Calculated properties

- D022 VPd3 (space group I4/mmm, #139): r²SCAN net magnetic moment 0.00 μB per formula unit